Task: estimate the r2SCAN shifted to the HSE06 gap result for Ag5 F8 Li1 (#5).
Answer: refractive index at long wavelengths 2.54, electronic permittivity 6.45, birefringence at long wavelengths 0.840, birefringence at 589 nm 0.487 and onset of direct absorption at 1 per μm 1.54 eV

Q: What does r2SCAN+rVV10 shifted to the HSE06 gap give for LaPTe (Pnma)?
A: The refractive index at long wavelengths is 3.33, the electronic permittivity is 11.1, the refractive index at 589 nm is 3.68, the birefringence at long wavelengths is 0.154, the birefringence at 589 nm is 0.316 and the onset of direct absorption at 1 per μm is 1.28 eV.

Task: estimate the r2SCAN+U+rVV10 shifted to the HSE06 gap result for Bi1 Cs1 I6 V1 (#149).
Answer: refractive index at long wavelengths 2.10, electronic permittivity 4.42, refractive index at 589 nm 2.24, birefringence at long wavelengths 0.081, birefringence at 589 nm 0.116 and Abbe number 10

Task: estimate the r2SCAN+rVV10 shifted to the HSE06 gap result for C₁₀H₁₀Cl₂N₂ (#15).
Answer: refractive index at long wavelengths 1.87, electronic permittivity 3.49, refractive index at 589 nm 1.95, birefringence at long wavelengths 0.394, birefringence at 589 nm 0.446 and Abbe number 10